DFT results

* (001) Ge1 Mg2 O4 surface (Fddd, #70), 5.4 Å thick film: r²SCAN+D3(BJ)-ATM surface electron affinity 3.3 eV
* Na4 O3 Zn1 (Cc, #9): r²SCAN+U magnetic moment 0.0 μ_B/atom